Task: estimate the CCSD(T) embedded in RPA+ result for diffusion of interstitial argon in 3C-SiC (q = 0) (remark: r2SCAN's value in the smaller cell, where this and the later corrections are taken, differs from the larger cell's by 0.23 eV; The region's orbitals weren't clearly set apart from the rest in both structures, so the two regions may not be alike; this method missed its lab check).
Answer: energy barrier for migration in three dimensions 1.67 eV

Q: What does HSE06 give for Ru migration by the interstitial mechanism in LiTaO3 (R3c) (rhombohedral, charge +4, unpaired electrons: 2) (remark: In r2SCAN the search met a form with two or more host atoms on other elements' sites, 1.9 eV under the path's top)?
A: The 3D migration energy barrier E_m is 3.19 eV.

Q: What does HSE06 give for Ga migration by the interstitial mechanism in Y2O3 (Ia-3) (bixbyite, charge +3)?
A: The 3D migration energy barrier E_m is 1.50 eV.

Task: estimate the r2SCAN result for titanium-vacancy-assisted migration of titanium-site zirconium in C54 TiSi2.
Answer: 3D migration energy barrier E_m 3.97 eV and highest transition state energy for dopant hopping 3.97 eV